Computed values

AuPd2Ba2 (C2/m)
functional: DFT-r2SCAN
interband part of Im ε(ω) at a photon energy of 0.5 eV: 32
interband part of Im ε(ω) at a photon energy of 0.75 eV: 27
interband part of Im ε(ω) at a photon energy of 1 eV: 23
interband part of Im ε(ω) at a photon energy of 1.25 eV: 15
interband part of Im ε(ω) at a photon energy of 1.5 eV: 12
interband part of Im ε(ω) at a photon energy of 2 eV: 11

Fe5WV6 (Immm)
functional: r2SCAN+SOC
magnetic hardness parameter √(K/(μ₀M_s²)): 2.62
theoretical (BH)_max: 14 kJ/m³
spin magnetisation: 0.27 T

Pb3Li14Rb2O14 (Immm), V_{O} defect, Wyckoff site 8m, x = 0.29, y = 0, z = 0.25
functional: DFT-HSE06
remark: further charges may be stable
(2+/+) level relative to the valence band maximum: 1.79 eV
(2+/+) level's depth below the conduction band minimum: 1.63 eV
(+/0) level relative to the valence band maximum: 1.91 eV
(+/0) level's depth below the conduction band minimum: 1.51 eV

Zn3BeS4 (P3m1)
functional: DFT-PBEsol
minimum optical phonon frequency ω_min at the Γ point (imaginary modes negative): 59.36 cm⁻¹
⟨ε_∞⟩: 5.853
directionally averaged lattice thermal conductivity κ_L at 300 K: 22.39 W/(m·K)
in-plane (⊥ c) lattice thermal conductivity at 300 K: 23.61 W/(m·K)
lattice thermal conductivity κ_L along c at 300 K: 19.95 W/(m·K)
κ_l,avg (300 K, no isotope scattering): 23.90 W/(m·K)

AlGa2La (Ama2)
functional: DFT-r2SCAN
reflectivity for light of wavelength 450 nm: 60 %
reflectivity for light of wavelength 550 nm: 62 %
reflectivity for light of wavelength 633 nm: 67 %
reflectivity for light of wavelength 650 nm: 66 %

AlBi2Te2BrCl4 (C2/c)
functional: r2SCAN+rVV10 shifted to the HSE06 gap
refractive index extrapolated to infinite wavelength: 2.65
ion-clamped dielectric constant: 7.00
n at 589 nm: 3.08
double refraction at long wavelengths: 0.345
birefringence Δn at 589 nm: 0.718
direct absorption edge (α = 1 μm⁻¹): 2.03 eV

KSr2YI8 (P2/m)
functional: r2SCAN+rVV10
mean K Bader volume: 22.1 Å3
mean Sr Bader volume: 20.9 Å3
mean Y Bader volume: 16.1 Å3
mean I Bader volume: 56.1 Å3

C22H24O4S2 (P-1)
functional: r2SCAN+rVV10
mean atomic volume: 9.6 A^3/atom

Ga8Te4SeS3 (Pm), P_{Te} defect (site 4 of 4), sublattice concentration 1/8
functional: HSE06+D3(BJ)
remark: doubtful: it includes the strain energy of another functional's geometry
energy of substitution: 1.24 eV

CdCaTl2F6 (P4/mmm)
functional: DFT-r2SCAN
electron mass m* in the basal (ab) plane: 0.76 m0
m_e* along c: 0.34 m0

zinc metatitanate (R-3c), negative charge carriers (e⁻)
functional: HSE06+SOC
thermoelectric power at 900 K and a carrier density of 1e+18 cm⁻³: -824 μV/K
thermoelectric power at 900 K and a carrier density of 1e+19 cm⁻³: -625 μV/K
thermoelectric power at 900 K and a carrier density of 1e+20 cm⁻³: -427 μV/K
thermoelectric power at 900 K and a carrier density of 1e+21 cm⁻³: -230 μV/K

GaTlK2O4 (I-4)
functional: r2SCAN shifted to the HSE06 gap
refractive index extrapolated to infinite wavelength: 1.88
ion-clamped dielectric constant: 3.53
n at 589 nm: 1.97
double refraction at long wavelengths: 0.072
birefringence Δn at 589 nm: 0.054
Abbe number: 10